DFT results

F7 Li4 O1 V2 [No. 8] by HSE06 hybrid DFT → calculated E_gap 1.33 eV
Al3 Cu2 Pd1 Sc1 Zr2 [No. 38] by r2SCAN meta-GGA → calculated E_gap 0.00 eV
Cs3RbTl2H6 [P-3m1] by HSE06 hybrid DFT → calculated E_gap 2.07 eV
Pd2 S3 [No. 59] by DD-RSH-CAM with spin-orbit coupling → calculated E_gap 1.47 eV
NaNdGa4Se8 [Fddd] by HSE06 hybrid DFT (remark: 4f levels left out) → calculated E_gap 2.39 eV
Hf1 Ru3 Ta2 [No. 123] by r2SCAN meta-GGA → calculated E_gap 0.00 eV
Cu1 Ge1 In1 O6 Si1 [No. 146] by AM05 → calculated E_gap 0.00 eV
Bi1 Ca1 Cd1 K2 Sb1 [No. 24] by HSE06 hybrid DFT → calculated E_gap 0.93 eV
FeInF6 [R-3] by HSE06 hybrid DFT → calculated E_gap 5.13 eV
Hf1 Se6 Ti2 [No. 12], (001)-plane biaxial strain: -2.4%, cell clamped out of plane by v2-sregTM → calculated E_gap 0.00 eV
Ga2 Ni2 Pb1 [No. 164] by r2SCAN meta-GGA → calculated E_gap 0.00 eV
Co1 Mn1 O8 P2 [No. 1] by HSE06 hybrid DFT → calculated E_gap 2.09 eV
La1 O8 V2 Y1 [No. 82], (100)-plane biaxial strain: -3%, cell clamped out of plane by HSE06 hybrid DFT → calculated E_gap 4.39 eV
Rb3PbGe2Cl9 [P-3m1] by HSE06 hybrid DFT → calculated E_gap 1.63 eV
Ba3 Dy2 P4 S16 [No. 60] by HSE06 hybrid DFT (remark: 4f levels left out) → calculated E_gap 3.45 eV
Ga2 Se2 Te2 Zn1 [No. 5] by DFT (PBEsol) → calculated E_gap 0.80 eV
Cd1 Mg1 S1 Te1 [No. 156], under uniaxial strain of +0.5% in the [0001] direction by revTPSS → calculated E_gap 0.87 eV
Ba2 O6 Pa1 Rh1 [No. 225] by r2SCAN meta-GGA → calculated E_gap 2.28 eV
Cd3ZnS3Se [P3m1] by HSE06 hybrid DFT → calculated E_gap 1.78 eV
Al1 Co1 Mn2 [No. 216], (110) in-plane biaxial strain of +1.5% by HSE06 hybrid DFT → calculated E_gap 0.00 eV
Cl7 Rb3 Th1 [No. 8] by HSE06 hybrid DFT → calculated E_gap 5.79 eV
Ag3 Al4 Si1 Sr2 [No. 115] by r2SCAN meta-GGA → calculated E_gap 0.00 eV
Cu2 Ge1 Ni1 O4 [No. 12] by HSE06 hybrid DFT → calculated E_gap 2.18 eV
In13Ga14Sn2P27 [Pm] by r²SCANh → calculated E_gap 1.15 eV